Calculated properties

| Formula | Space group | Theory | Remark | Magnetic moment [μB/formula unit] |
|---|---|---|---|---|
| Ti2ScN3 | P-3m1, trigonal | r²SCAN | - | 0.00 |
| BeIr2Gd2 | Immm, orthorhombic | r²SCAN | - | 14.51 |
| Rb3HgO5P | Cm, monoclinic | r²SCAN | - | 0.00 |
| BiB3S6 | Cc, monoclinic | r2SCAN+rVV10 | - | 0.00 |
| CsW2P2 | I4/mmm | GGA-PBE | - | 0.00 |
| ZrHf3O8 | P1, triclinic | r²SCAN | - | 0.00 |
| Cs8Ga27As19 | R3 | r2SCAN+rVV10 | - | 0.00 |
| Ba7Al3N2 | P2/m | r²SCAN | - | 0.00 |
| ZnCaOTe | P63mc, hexagonal | r²SCAN | - | 0.00 |
| PdCd20Se21 | C2/m, monoclinic | HSE | - | 0.00 |
| PtVS3Se | Pm, monoclinic | rev-vdW-DF2 | another spin order may be lower | 0.94 |
| Ni3Y4Ge | Pmm2, orthorhombic | revTPSS | - | 0.00 |